Crystal, Space group, Method, Result
La6GeSe5, "C2/m, No. 12", r2SCAN+rVV10, elastic constant (C11) 121 GPa; elastic constant (C12) 38.4 GPa; elastic constant (C13) 56.2 GPa; elastic constant (C22) 122 GPa; elastic constant (C23) 56.7 GPa; elastic constant (C33) 103 GPa
InNbO4, "C2/m, No. 12", r²SCAN, elastic constant (C44) 26.1 GPa; elastic constant (C55) 32.6 GPa; elastic constant (C66) 43.0 GPa; elastic constant (C15) -1.5 GPa; elastic constant (C25) -0.7 GPa; elastic constant (C35) 12.5 GPa
Sc7Ru2Te2, "Imm2, No. 44", r²SCAN, elastic constant (C44) 39.8 GPa; elastic constant (C55) 45.2 GPa; elastic constant (C66) 45.8 GPa
TaSeO5, "P1, No. 1", r²SCAN, elastic constant (C45) 10.7 GPa; elastic constant (C46) -5.0 GPa; elastic constant (C56) -6.6 GPa
Y5Al, "C2/m, No. 12", r²SCAN, elastic constant (C46) -3.6 GPa
Ba7Pd4Pt, "Cm, No. 8", r²SCAN, elastic constant (C11) 41.3 GPa; elastic constant (C12) 21.3 GPa; elastic constant (C13) 17.7 GPa; elastic constant (C22) 43.8 GPa; elastic constant (C23) 14.6 GPa; elastic constant (C33) 41.5 GPa
Pd3RhTe6, R3, r²SCAN, elastic constant (C15) 0.7 GPa
YMn4Al8, "I4/mmm, No. 139", r²SCAN, elastic constant (C11) 238 GPa; elastic constant (C12) 29.3 GPa; elastic constant (C13) 32.6 GPa; elastic constant (C33) 201 GPa; elastic constant (C44) 76.1 GPa; elastic constant (C66) 72.8 GPa